Computed values

hexagonal PrPdZn (P-62m, #189)
functional: r2SCAN
vib. free energy (50 K): 18 meV/atom
vib. free energy (100 K): 11 meV/atom
vib. free energy (200 K): -18 meV/atom
vib. free energy (298 K): -58 meV/atom
vib. free energy (600 K): -227 meV/atom
vib. free energy (1000 K): -511 meV/atom